Computed values

According to LDA, GaNiTi$_2$ (space group P4/mmm, tetragonal) (same cell size and shape as Sc$_2$NiGa) has a near-Fermi-level density of states (DOS, window half-width ≈ 0.2 eV) of 1.488 states/eV per atom, a ⟨v$_F$⟩ of 1.594 10⁵ m/s and a max. atomic spin moment m$_s$ of 0.000 Bohr magnetons.
At the PBEsol level, Ag$_2$Si$_2$Sr (space group I4/mmm, tetragonal) ((001) biaxial strain, ε$_∥$ = +2%, ε$_⊥$ = 0) shows a near-Fermi-level density of states (DOS, window half-width ≈ 0.2 eV) of 0.315 states/eV per atom, a ΔE vs. the undeformed cell of 7.944 meV atom⁻¹ and an average in-plane stress (σ$_{xx}$ + σ$_{yy}$)/2 (tensile > 0) of 3.171 GPa.
According to optB88-vdW, Au2Cu3 (space group I4/mmm) (at 6 GPa) has a near-Fermi-level density of states (DOS, window half-width ≈ 0.2 eV) of 0.283 states/eV per atom.
At the LAK level, Ag$_2$Al$_4$CoNi (space group P4mm, tetragonal) shows a near-Fermi-level density of states (DOS, window half-width ≈ 0.2 eV) of 0.273 states/eV per atom, a DOS spin polarization near E$_F$ of 1.10 % and a max. atomic spin moment m$_s$ of 0.978 Bohr magnetons.
At the HSE06 level, the (010) surface of As$_5$PSc$_6$ (space group C2/m, monoclinic) (11.4 Å thick) shows a near-Fermi-level density of states (DOS, window half-width ≈ 0.2 eV) of 0.128 states/eV per atom.
At the HSE06 level, Hf$_3$NO (space group R3m, rhombohedral) shows a near-Fermi-level density of states (DOS, window half-width ≈ 0.2 eV) of 0.281 states/eV per atom.
According to SCAN, SiGe (space group R3) has a near-Fermi-level density of states (DOS, window half-width ≈ 0.2 eV) of 0.074 states/eV per atom.
At the LDA level, Al$_4$NSb$_3$ (space group I$\bar{4}$2m, tetragonal) (+1.5% axial strain in the [110] direction) shows a near-Fermi-level density of states (DOS, window half-width ≈ 0.2 eV) of 0.088 states/eV per atom.
According to PBEsol+SOC, CdCu$_4$Ni (space group P4/mmm, tetragonal) (same cell size and shape as Pt$_4$NiCd) has a near-Fermi-level density of states (DOS, window half-width ≈ 0.2 eV) of 0.473 states/eV per atom.
According to HSE06, CCrFe$_2$Sn (space group P4/mmm, tetragonal) (-1.5% axial strain in the [001] direction) has a near-Fermi-level density of states (DOS, window half-width ≈ 0.2 eV) of 0.354 states/eV per atom, a DOS spin polarization near E$_F$ of -15.44 % and a max. atomic spin moment m$_s$ of 3.154 Bohr magnetons.
According to PBEsol, the (11$\bar{2}$0) surface of Co$_3$Fe$_3$Mn (space group R3m, rhombohedral) (4.9 Å thick) (remark: doubtful) has a near-Fermi-level density of states (DOS, window half-width ≈ 0.2 eV) of 1.157 states/eV per atom, a DOS spin polarization near E$_F$ of -43.86 % and a max. atomic spin moment m$_s$ of 2.858 Bohr magnetons.
At the mTASK level, the (101) surface of CaLa4Au5 (space group P4/mmm) (10.8 Å film) shows a near-Fermi-level density of states (DOS, window half-width ≈ 0.2 eV) of 0.587 states/eV per atom.
According to HSEsol, a (110) thin film of Mg$_2$Ni$_2$Sc$_3$ (film thickness ~11 Å, plane indexed on the ordered lattice) has a near-Fermi-level density of states (DOS, window half-width ≈ 0.2 eV) of 0.598 states/eV per atom, a DOS spin polarization near E$_F$ of 14.79 % and a max. atomic spin moment m$_s$ of 0.644 Bohr magnetons.
According to SCAN, MnIrCoGe (space group F-43m) (at 3 GPa) has a near-Fermi-level density of states (DOS, window half-width ≈ 0.2 eV) of 0.248 states/eV per atom, a ⟨v$_F$⟩ of 5.935 10⁵ m/s, a DOS spin polarization near E$_F$ of 91.15 % and a max. atomic spin moment m$_s$ of 3.462 Bohr magnetons.
At the WC level, TaWB (space group Cmcm) shows a near-Fermi-level density of states (DOS, window half-width ≈ 0.2 eV) of 0.307 states/eV per atom.
At the r2SCAN level, Al3Y (space group Pm-3m) (on the lattice of Mg3Y) shows a near-Fermi-level density of states (DOS, window half-width ≈ 0.2 eV) of 0.526 states/eV per atom, an intraband plasma frequency ω$_p$ (isotropic average) of 5.924 eV and a directionally averaged resistivity–mean free path product of 11.69 10⁻¹⁶ Ω m².